First-principles data

Within r²SCAN+rVV10, Sn(IO$_3$)$_4$ (P-1) is found to have a distance between the nearest iodine and oxygen atoms of 1.77 Å and a distance between the nearest tin and oxygen atoms of 2.05 Å.
Within r²SCAN+rVV10, RbTlZn$_2$Cl$_8$ (P-1) is found to have an E_above_hull of 47 meV per atom, an E$_{coh}$ of 2.81 eV per atom, a crystallographic density D$_x$ of 3.61 g/cm³ and a formation enthalpy with spin-orbit coupling of -1.380 eV per atom.
Ba$_2$Pt$_2$In$_3$ (C2/m) was studied in r²SCAN, where its plasma frequency equals 3.54 eV, its r.m.s. Fermi speed equals 4.88 ×10⁵ m/s, its ρ·λ equals 21.2 ×10⁻¹⁶ Ω m², its ω$_p$,min equals 2.60 eV, its maximum plasma frequency equals 4.42 eV and its ρ$_{0λ}$ along the best axis equals 14.9 ×10⁻¹⁶ Ω m².
Ta$_3$GaC (Cmcm) was studied in r²SCAN, where its shear modulus equals 105 GPa and its Young modulus equals 274 GPa.
Within r²SCAN+rVV10, TaNiS$_3$ (P2$_1$/m) is found to have a lightness (L*) of 67, a colour parameter a* of -2, a b* value of 3 and a metric chroma C*$_{ab}$ of 3.
Within r²SCAN with HSE06 band edges, Si on B's site in AgBO2 (Cc) (in equilibrium with the phases into which the crystal would decompose) is found to have an energy of defect formation with the Fermi level at the gap centre of 3.32 eV.
Sc$_4$Hf$_2$C$_4$IBr (Pmma) was studied in r²SCAN, where its mean atomic volume equals 15.9 Å3/atom.
Ca$_3$Al$_2$As$_4$ (C2/c) ((010)-plane biaxial strain: -1.2%) was studied in HSE, where its theoretical minimum direct band gap equals 1.668 eV, its E$_{strained}$ − E$_{unstrained}$ equals 2.536 meV per atom and its average of the two in-plane principal stresses (tension taken as positive) equals -1.435 GPa.
Within r²SCAN, Ba$_2$AlTaO$_6$ (R-3m) is found to have a r.m.s. amplitude of thermal vibration of O along the c-axis at T = 298 K of 0.078 Å and an O RMS displacement ⊥ c at 298 K of 0.080 Å.
Sr3Ga3TaSi2O14 (P321) was studied in revPBE+D3, where its ΔE$_f$ equals -2.65 eV per atom.
BaIn$_4$ (P-1) was studied in r²SCAN, where its single-crystal elastic constant C25 equals -0.9 GPa, its single-crystal elastic constant C26 equals 4.7 GPa, its single-crystal elastic constant C34 equals -9.1 GPa, its single-crystal elastic constant C36 equals 1.0 GPa and its single-crystal elastic constant C45 equals -0.6 GPa.
Within r²SCAN, FePdPt$_2$ (R3m) is found to have an ε$_1$ at 633 nm of -11 and an imaginary part of the dielectric constant at a wavelength of 633 nm of 22.
Within HSE06+D3, β-Al$_2$TiO$_5$ is found to have a magnetic moment per atom of 0.00 μB per atom.
Within r²SCAN+rVV10, ThNi$_2$ (10-11)/Sr$_3$BiN (100) is found to have a shortest interfacial contact distance of 1.98 Å and an interface dipole of 1.74 eV.
Within r²SCAN+D3(BJ), a silicon dopant on an aluminum site in AuAlS$_2$ (Ibam) (1-in-8 replacement) is found to have a lattice parameter along the a axis of 6.395 Å, a unit-cell parameter b of 8.911 Å, a unit-cell parameter c of 5.946 Å, a ⟨d⟩ from the doped site to its 4 NNs of 2.194 Å and a lattice volume change on a per-atom basis of -0.238 %.
Ba$_2$SrGa$_2$ (Immm) was studied in r²SCAN, where its reflectance at a wavelength of 450 nm equals 43 %, its reflectance at a wavelength of 550 nm equals 44 %, its reflectance at a wavelength of 633 nm equals 49 % and its reflectance at a wavelength of 650 nm equals 50 %.
ScAgAl (P-6m2) was studied in MACE-MPA-0 (machine-learned potential) (remark: without LO-TO splitting), where its highest optical phonon frequency at Γ equals 279 cm-1.
Bi2SbSe (R-3m) was studied in r²SCAN+rVV10, where its magnetic moment per atom equals 0.00 μB per atom.
BaIr$_2$Ru (R3m) was studied in MACE-MPA-0 (machine-learned potential), where its lowest Γ-point phonon frequency excluding acoustic modes (imaginary reported as negative) equals 26.52 cm-1.
Within r²SCAN+U, AlCrAsO$_6$ (P-31c) is found to have a shear modulus of 140 GPa, a Young modulus of 346 GPa, a Poisson's ratio of 0.24, a crystallographic density D$_x$ of 5.06 g/cm³, an inverse volume compressibility of 217 GPa and an elastic anisotropy (universal index) of 0.09.
Within r²SCAN, Y$_2$RhAl$_4$Ge$_2$ (I4/mmm) is found to have a shear modulus of 65.3 GPa, a Young modulus of 160 GPa, a Poisson's ratio of 0.23, a crystallographic density D$_x$ of 5.17 g/cm³, an inverse volume compressibility of 98.1 GPa and an elastic anisotropy (universal index) of 0.09.
YRhGe$_3$ (Pmn2$_1$) was studied in r²SCAN, where its ε$_2$ at 0.5 eV excluding the intraband (Drude) term equals 63, its ε$_2$ at 0.75 eV excluding the intraband (Drude) term equals 53, its ε$_2$ at 1 eV excluding the intraband (Drude) term equals 41, its ε$_2$ at 1.25 eV excluding the intraband (Drude) term equals 36, its ε$_2$ at 1.5 eV excluding the intraband (Drude) term equals 26 and its ε$_2$ at 2 eV excluding the intraband (Drude) term equals 23.
Within LDA, Cd3Hg2Se4Te (Imm2) is found to have a ΔE$_f$ of -0.36 eV per atom.
Within r²SCAN+rVV10, TbSn3Bi5 (P4/nmm) is found to have a Fermi-level density of states of 0.32 per eV per atom.
Within r²SCAN shifted to the HSE06 gap, CaV$_2$TeO$_8$ (C2/m) is found to have an absorption threshold for vertical transitions at α = 1 μm⁻¹ of 2.94 eV, a theoretical blueshift of the absorption onset from the bandgap of 0.30 eV, an absorption threshold for vertical transitions at α = 10 μm⁻¹ of 3.08 eV, an α at 589 nm (direct transitions only) of 0.00 per μm and a theoretical maximum power conversion efficiency of a 0.5 μm thick solar cell from direct absorption of 4.6 %.
Tl2BaWF8 (P-1) was studied in r²SCAN+U, where its electron effective mass m* equals 19.00 m_e.
Within r²SCAN0, LiCuZnHfS$_4$ (P222) is found to have a theoretical minimum direct band gap of 3.606 eV.
Cs$_2$CdCrBr$_6$ (I4/mmm) was studied in r²SCAN+U+rVV10, where its valence-band hole effective mass within the ab plane equals 1.8 m_e and its m$_h$* (∥ c) equals 1.1 m_e.
Within r²SCAN+SOC, electrons in the conduction band of BaZr(BO$_3$)$_2$ (R-3c) is found to have a thermopower at room temperature for a doping level of 1e+18 cm⁻³ of -557 uV/K, a thermopower at room temperature for a doping level of 1e+19 cm⁻³ of -360 uV/K, a thermopower at room temperature for a doping level of 1e+20 cm⁻³ of -174 uV/K and a thermopower at room temperature for a doping level of 1e+21 cm⁻³ of -50 uV/K.
Within HSE06+SOC, InTe (R-3m) is found to have an intrinsic Seebeck coefficient along the a axis at 600 K of -467 uV/K, an intrinsic Seebeck coefficient along the a axis at 900 K of -349 uV/K, an intrinsic S$_{cc}$(600 K) of 235 uV/K and an intrinsic S$_{cc}$(900 K) of 132 uV/K.
Within r²SCAN, Ti3Pt3Ge2Sn (I-4m2) is found to have a lowest Γ-point phonon frequency excluding acoustic modes (imaginary reported as negative) of 82.45 cm-1.
a-(B$_2$O$_3$)$_{0.379}$(SiO$_2$)$_{0.621}$ was studied in r²SCAN+rVV10 (remark: a learned potential made the glass; the cells have voids; this method failed its lab check; its conductivities tend to be low), where its AF thermal conductivity at room temperature equals 0.695 W m⁻¹ K⁻¹ and its coefficient of thermal diffusivity at room temperature equals 0.427 mm²/s.